Computed values

| Crystal | Space group | Functional | Volume of the conventional unit cell (8 atoms) [Å³] |
|---|---|---|---|
| Pt$_{6}$NiBi | P4/mmm, #123 | OFR2 | 126.2 |